First-principles data

r2SCAN run on Ho8Rh5C12 [C2/m] finished: cell volume (Z = 2) = 713.5 Å³, volume per atom = 14.27 Å³
r2SCAN run on SrRuIrAs2 [I-4m2] finished: cell volume (Z = 2) = 201.8 Å³
PET-OMAD-S (machine-learned potential) run on B2 LuAu [Pm-3m] finished: cell volume (Z = 1) = 42.46 Å³
r2SCAN run on MnFeSi2 [Fm-3m] finished: cell volume = 165.4 Å³, number of atoms in the cell = 16